Simulation summary

compound, symmetry, expt., theory, vibrational entropy (50 K) [J/(mol K)], vibrational entropy (100 K) [J/(mol K)], vibrational entropy (200 K) [J/(mol K)], vibrational entropy (298 K) [J/(mol K)], vibrational entropy (600 K) [J/(mol K)], vibrational entropy (1000 K) [J/(mol K)]
BaPtTe, P6₃/mmc, -, r2SCAN+rVV10, 29.1, 67.5, 114.9, 144.0, 195.9, 234.0
Ag6TiF12, R-3, -, DFT-r2SCAN, 114, 270, 507, 671, 986, 1224
Na3GeTe3, P21/c, -, r2SCAN+rVV10, 64.4, 143.5, 249.2, 315.7, 435.4, 524.3
luzonite Ga₃AlAs₄, -, -, DFT-r2SCAN, 24.8, 79.2, 176.8, 246.4, 379.2, 480.0
LaYS₃, P2₁/m, -, DFT-r2SCAN, 14.5, 49.5, 113.0, 157.5, 241.5, 304.5
LaAsO3, P21/m, -, DFT-r2SCAN, 10.5, 35.5, 82.0, 119.0, 195.5, 256.5
EuBi₂O₄Cl, P4/mmm, -, DFT-r2SCAN, 24.8, 72.8, 157.6, 221.6, 349.6, 448.8
ScSbO₄, Cmmm, -, DFT-r2SCAN, 3.6, 18.0, 58.8, 97.8, 185.4, 257.4
matlockite-type BaBrF, P4/nmm, -, r2SCAN+rVV10, 16.5, 45.6, 88.2, 115.8, 166.8, 204.9
CaMg₂CrN₄, Pmn2₁, -, DFT-r2SCAN, 5.6, 25.6, 78.4, 128.8, 243.2, 338.4
ZnFeSi₂O₆, C2/c, -, r2SCAN+U, 9, 39, 106, 166, 303, 420
Ba3AlAs3, Cmce, -, r2SCAN+rVV10, 50.4, 125.3, 226.8, 292.6, 411.6, 500.5
NiSi, Pmmn, NiSi (Pnma): standard entropy = 10.634 cal/(mol K) (298 K), DFT-r2SCAN, 2.0, 10.4, 30.8, 47.2, 79.6, 104.6
Sr₂Si₂O₅(OH)₂·H₂O, Fdd2, -, DFT-r2SCAN, 18, 64, 162, 243, 432, 602
CaNiGe2, Cmcm, -, DFT-r2SCAN, 11.6, 42.4, 96.0, 132.4, 200.0, 250.4
CaLaAgTe₂Se, Cmcm, -, r2SCAN+rVV10, 45.6, 116.4, 209.4, 267.0, 370.2, 446.4
BaPdGe₃, I4mm, -, DFT-r2SCAN, 24.5, 76.0, 150.5, 197.5, 283.0, 346.5
GeSi₂S₆, C2/c, -, DFT-r2SCAN, 24.3, 73.8, 162.9, 232.2, 374.4, 486.0
Sr2Pt3O9, I23, -, DFT-r2SCAN, 25, 80, 189, 284, 493, 662
BaFe₂Se₃, Pm, -, r2SCAN+rVV10, 40.8, 97.8, 181.8, 237.0, 339.0, 414.6
(H₃O)₂KAlF₆, Pa3̄, -, DFT-r2SCAN, 22, 72, 170, 250, 432, 594
Sc₃NiSi₃, C2/m, -, DFT-r2SCAN, 7.0, 37.8, 111.3, 169.4, 283.5, 371.0
Y₂Zr₂O₇, C2/m, -, DFT-r2SCAN, 18, 63, 157, 235, 403, 536
betaII-Li₂MnSiO₄, -, -, r2SCAN+U, 5.6, 23.2, 71.2, 119.2, 230.4, 325.6
Ti₂Nb₂C₃, C2/m, -, DFT-r2SCAN, 2.8, 19.6, 67.2, 112.0, 213.5, 298.2
BaMn2AsP, I4mm, -, DFT-r2SCAN, 21.5, 62.5, 129.0, 174.5, 259.0, 322.0
LiOH·H₂O, C2/m, "standard entropy = 71.4 J/(mol K) for LiOH(H2O) (298.15 K, low-temperature calorimetry)", r2SCAN+rVV10, 3.6, 14.4, 41.4, 67.2, 129.6, 186.6
HfZrGe₂O₈, I4̄m2, -, DFT-r2SCAN, 10, 46, 136, 214, 386, 530
α-Si3N4, P31c, Si3N4 (phase not stated): standard entropy = 64.2 J/(mol K) (298.15 K), DFT-r2SCAN, 0.7, 6.3, 30.8, 60.2, 143.5, 221.9
TlF₃, Pnma, -, DFT-r2SCAN, 11.6, 34.8, 78.8, 111.6, 176.8, 226.8
Cu3SbSe4, P-43m, "Cu3SbSe4 (I-42m): standard entropy = 358 J/(mol K) (298 K, EMF)", DFT-r2SCAN, 48.0, 125.6, 240.8, 316.0, 452.8, 553.6
CuRuF₇, Imma, -, DFT-r2SCAN, 31.5, 80.1, 166.5, 234.0, 373.5, 484.2